Simulation summary

formula  space group  method  lowest zone-center optical phonon frequency (negative if imaginary) [cm⁻¹]
SnSi₅  P2/c  GFN1-xTB (tight binding)  65.15